Computed values

At the MACE-MPA-0 (machine-learned potential) level, Cu₂CeLaSi₂ (P6̄m2) shows a cell volume (Z = 2) of 248.9 Å³. According to rMS-RPBEl, BiInScO₂ (I4mm) has a unit-cell volume (10 atoms) of 187.6 Å³ and a volume per atom of 18.76 Å³.